Calculations on Li2Ga2SeTe3 (C2, monoclinic) with vdW-DF-cx yield a volume of the conventional unit cell of 458.9 Å³ and a number of formula units Z of 2. Calculations on Na2LiSb3S6 (P2/m, monoclinic) with PBEsol yield a volume of the unit cell of 249.1 Å³ and a number of atoms in the cell of 12. With r2SCAN+rVV10, we obtain for LaTe (P63/mmc, hexagonal) a unit cell volume (4 atoms) of 138.0 Å³. Calculations on CsVP2 (Fd-3m, cubic) with HSE06 yield a unit cell volume of 1022 Å³ and a number of formula units Z of 8. With r2SCAN, we obtain for MnCo3Si4 (R3) a volume of the unit cell (hexagonal axes, Z = 3) of 259.2 Å³. With r2SCAN+U, we obtain for Ba2Sr6MnTi7O24 (Cmm2, orthorhombic) a unit cell volume of 964.0 Å³, a number of atoms in the cell of 80 and a volume per atom of 12.05 Å³. Calculations on ZrTeSe (P3m1, trigonal) with optB86b-vdW yield a unit cell volume of 82.77 Å³ and a number of atoms in the cell of 3. Calculations on Fe3Cu (Fm-3m, cubic) with MACE-MPA-0 (machine-learned potential) yield a cell volume V (16 atoms) of 188.5 Å³. With PBE, we obtain for α-FeSO4 (Cmcm) a unit-cell volume (Z = 4) of 290.9 Å³. With PBEsol, we obtain for PtNi2Pb4 (R-3m) a volume of the conventional unit cell (hexagonal axes, Z = 3) of 443.0 Å³ and a volume per atom of 21.09 Å³. Calculations on Sn2GeSiO8 (C2/m, monoclinic) with LAK yield a volume of the unit cell (24 atoms) of 249.9 Å³. With HSEsol, we obtain for AgPS3 (C2/m, monoclinic) a cell volume (20 atoms) of 429.4 Å³. With r2SCAN, we obtain for Y5RhAu2 (Pbam, orthorhombic) a unit cell volume of 403.8 Å³ and a number of atoms in the cell of 16. With r2SCAN, we obtain for Zn2Fe(CN)6 (P-31m, trigonal) a volume of the conventional unit cell of 190.3 Å³, a number of formula units Z of 1 and a volume per atom of 12.69 Å³. With PBE, we obtain for RbBF4 (F-43m) a unit cell volume of 436.6 Å³, a number of formula units Z of 4 and a volume per atom of 18.19 Å³. With PBEsol, we obtain for L21 Ru2MnGa a volume of the conventional unit cell of 206.6 Å³ and a number of formula units Z of 4. Calculations on RaCr2O6 (Cmcm) with r2SCAN+U yield a volume of the unit cell of 539.6 Å³, a number of atoms in the cell of 36 and a volume per atom of 14.99 Å³. Calculations on V3O7 (P-1) with r2SCAN+U yield a volume of the unit cell (Z = 2) of 230.0 Å³ and a volume per atom of 11.50 Å³. With r2SCAN, we obtain for BaRuRhB2 (I-4m2, tetragonal) a unit-cell volume of 178.2 Å³ and a number of atoms in the cell of 10. With r2SCAN+rVV10, we obtain for TaPtGe (P4/nmm, tetragonal) a conventional cell volume (6 atoms) of 101.2 Å³ and a volume per atom of 16.87 Å³. Calculations on CdBeO2 (Pca21, orthorhombic) with r2SCAN yield a unit-cell volume of 800.0 Å³ and a number of atoms in the cell of 80. Calculations on Cu2STe (I-42d, tetragonal) with HSE06 yield a cell volume V of 335.7 Å³, a number of formula units Z of 4 and a volume per atom of 20.98 Å³. Calculations on TaMo3Au2 (Amm2, orthorhombic) with vdW-DF-cx yield a volume of the unit cell of 195.7 Å³ and a number of atoms in the cell of 12. Calculations on Cd4SSe2Te (P3m1, trigonal) with Stillinger-Weber (force field) yield a unit cell volume of 227.1 Å³, a number of atoms in the cell of 8 and a volume per atom of 28.38 Å³.